Computed values

When CGaTa2 MAX phase is calculated with r2SCAN, the cell volume (Z = 2) is 113.3 Å³ and the volume per atom is 14.16 Å³.

When NaLiNi4O6 (P-3m1) is calculated with SevenNet-0 (machine-learned potential), the cell volume is 115.1 Å³, the number of formula units Z is 1 and the volume per atom is 9.592 Å³.

When NbRuS4 (Imm2) is calculated with r²SCAN+rVV10, the cell volume (Z = 4) is 442.1 Å³ and the volume per atom is 18.42 Å³.

When LaSSe2 (Cmcm) is calculated with r²SCAN+rVV10, the cell volume (Z = 4) is 386.6 Å³ and the volume per atom is 24.16 Å³.

We ran PET-OMat-S (machine-learned potential) on Al2AsGa2N3 (P3m1) and found that its cell volume (Z = 1) is 117.4 Å³.

When Ca8InSn2 (C2/m) is calculated with r2SCAN, the cell volume (22 atoms) is 735.9 Å³.

When gurimite (Ba3O8V2) is calculated with SCAN, the cell volume (hexagonal axes) is 615.8 Å³ and the number of atoms in the cell is 39.

We ran PBE on RbLuO2 (P63/mmc) and found that its cell volume is 133.4 Å³ and its number of atoms in the cell is 8.

We ran PBEsol on Mo2N3 (Cm) and found that its cell volume (20 atoms) is 212.6 Å³.

We ran HSE06 on CuS2Sc (R-3m) and found that its cell volume (hexagonal axes) is 263.8 Å³ and its number of formula units Z is 3.

When CaMgS2 (P4/mmm) is calculated with HSE06, the cell volume is 82.13 Å³ and the number of formula units Z is 1.

When Eu3Sb4S9 (Pnma) is calculated with B3LYP (remark: it relaxed far from the starting structure), the cell volume (64 atoms) is 1741 Å³ and the volume per atom is 27.20 Å³.